## Mo6AlPt (space group P-4m2), 2 + 2 superlattice
EAM (force field) results
Hill shear modulus: 103.4 GPa
Hill Young's modulus EH: 270.0 GPa
ν_VRH: 0.306
vL (polycrystal): 6.017 km/s
transverse elastic wave velocity in the polycrystal: 3.184 km/s
ΘD (elastic): 418.4 K

## Rb4Pd2SeS3 (space group Cm)
DFT (PBEsol) results
Hill shear modulus: 16.53 GPa
Hill Young's modulus EH: 42.62 GPa
ω_max(Γ) of the simulation cell: 314.0 cm-1
enthalpy of mixing ΔH_mix from the Immm end members Rb2PdS2 and Rb2PdSe2: 3.925 meV/atom
ν_VRH: 0.290
vL (polycrystal): 3.484 km/s

## VTaAl6 (space group P4/mmm)
PET-MAD-S 1.6 (machine-learned potential) results
Hill shear modulus: 104.4 GPa
Hill Young's modulus EH: 246.9 GPa
elastic constant C11: 247.6 GPa
elastic constant C12: 101.9 GPa
elastic constant C13: 47.40 GPa
elastic constant C33: 280.9 GPa

## Hg3SSeTe (space group P3m1)
Stillinger-Weber (force field) results
Hill shear modulus: 16.79 GPa
Hill Young's modulus EH: 45.37 GPa
elastic constant C11: 72.13 GPa
elastic constant C12: 39.03 GPa
elastic constant C13: 38.14 GPa
elastic constant C33: 82.47 GPa

## Na3SeO4F (space group P-43m)
DFT (PBEsol) results
Hill shear modulus: 12.16 GPa
Hill Young's modulus EH: 33.41 GPa
elastic constant C11: 55.72 GPa
elastic constant C12: 38.25 GPa
elastic constant C44: 15.18 GPa

## Hf4MoN4 (space group I4/m), on the lattice of Hf4ZrN4
PET-MAD-S 1.6 (machine-learned potential) results
Hill shear modulus: 106.5 GPa
Hill Young's modulus EH: 268.4 GPa
elastic constant C11: 317.1 GPa
elastic constant C12: 149.8 GPa
elastic constant C13: 74.05 GPa
elastic constant C33: 456.6 GPa

## MnMoP2 (space group P6_3/mmc)
MACE-MPA-0 (machine-learned potential) results
Hill shear modulus: 113.5 GPa
Hill Young's modulus EH: 278.3 GPa
elastic constant C11: 262.3 GPa
elastic constant C12: 92.74 GPa
elastic constant C13: 122.3 GPa
elastic constant C33: 344.9 GPa

## TaW2SiMo2 (space group I4/mmm)
PET-OMat-S (machine-learned potential) results
Hill shear modulus: 70.11 GPa
Hill Young's modulus EH: 191.3 GPa
elastic constant C11: 328.5 GPa
elastic constant C12: 162.5 GPa
elastic constant C13: 204.2 GPa
elastic constant C33: 327.1 GPa

## PoBiBr (space group P3m1)
rev-vdW-DF2 results
Hill shear modulus: 13.18 GPa
Hill Young's modulus EH: 33.63 GPa
elastic constant C11: 50.72 GPa
elastic constant C12: 15.26 GPa
elastic constant C13: 16.54 GPa

## SrScNi2Ga2 (space group P-3m1)
SevenNet-l3i5 (machine-learned potential) results
Hill shear modulus: 18.77 GPa
Hill Young's modulus EH: 51.40 GPa
elastic constant C11: 107.2 GPa
elastic constant C12: 66.08 GPa
elastic constant C13: 44.69 GPa
elastic constant C33: 79.55 GPa

## HfTa3Zn8 (space group P3m1)
MACE-MPA-0 (machine-learned potential) results
Hill shear modulus: 72.07 GPa
Hill Young's modulus EH: 186.3 GPa
elastic constant C11: 249.9 GPa
elastic constant C12: 103.0 GPa
elastic constant C13: 103.2 GPa
elastic constant C33: 228.6 GPa

## Mg3SnSTe3 (space group Cm)
PET-MAD-S 1.6 (machine-learned potential) results
Hill shear modulus: 23.54 GPa
Hill Young's modulus EH: 59.34 GPa
ω_max(Γ) of the simulation cell: 257.4 cm-1
ν_VRH: 0.260
vL (polycrystal): 3.859 km/s
transverse elastic wave velocity in the polycrystal: 2.197 km/s

## Hg4Se3Te (space group P3m1)
Stillinger-Weber (force field) results
Hill shear modulus: 16.83 GPa
Hill Young's modulus EH: 45.21 GPa
elastic constant C11: 70.47 GPa
elastic constant C12: 37.68 GPa
elastic constant C13: 34.96 GPa
elastic constant C33: 77.06 GPa

## Ni3B (trinickel boride) (space group R-3c)
SevenNet-l3i5 (machine-learned potential) results
Hill shear modulus: 55.89 GPa
Hill Young's modulus EH: 152.9 GPa
elastic constant C11: 256.1 GPa
elastic constant C12: 156.6 GPa
elastic constant C13: 160.1 GPa
elastic constant C33: 266.6 GPa

## CdMgSeTe (space group Pmn2_1)
PET-OMat-S (machine-learned potential) results
Hill shear modulus: 14.60 GPa
Hill Young's modulus EH: 38.92 GPa
ν_VRH: 0.333
vL (polycrystal): 3.584 km/s
transverse elastic wave velocity in the polycrystal: 1.795 km/s
ΘD (elastic): 189.9 K

## Al7As6Sb (space group R3m)
PET-OMAD-S+D3(BJ) (machine-learned potential) results
Hill shear modulus: 33.85 GPa
Hill Young's modulus EH: 87.27 GPa
elastic constant C11: 119.1 GPa
elastic constant C12: 46.19 GPa
elastic constant C13: 39.19 GPa
elastic constant C33: 133.2 GPa